Simulation summary

Compound & Symmetry & Method & Result \\
\hline
AuIn2 with Cu on 1 of 7 Au sites & - & r2SCAN & volume change vs. the unreacted elements 0.59 %; energy of formation ΔE$_f$ -0.2769 eV/atom; energy relative to the lowest-energy decomposition products -0.0068 eV/atom \\
W$_4$Mo$_4$Cr & #69 & PBEsol+DMFT & γ 13.392 mJ/(mol K²) \\